Computed values

formula  space group  system  functional  remark  result
stannite Ag2ZnSnS4  -  +1% (110) biaxial strain  vdW-DF3-opt1  -  E_strain 1.012 meV/atom; half-trace of the in-plane stress tensor (compression negative) 1.008 GPa
La2O3(0001)–Co(0001) interface  -  -  r2SCAN+rVV10 with HSE06 band edges  -  E_c − E_F at the interface 1.88 eV
Fe3Co3Ge2  Pmmm  -  r2SCAN + SOC  -  MAE 0.014 meV per magnetic atom; magnetic hardness parameter √(K/(μ₀M_s²)) 0.30; theoretical (BH)_max 241 kJ/m³; spin magnetization 1.44 T
Bi0.63Pb0.37O1.315 glass  -  -  r2SCAN+rVV10  a learned potential made the glass  Cahill minimum lattice thermal conductivity at 300 K 0.35 W/(m·K); high-T Cahill-Watson-Pohl minimum thermal conductivity 0.36 W/(m·K); longitudinal acoustic (LA) sound velocity v_LA 2.24 km/s; transverse speed of sound 1.24 km/s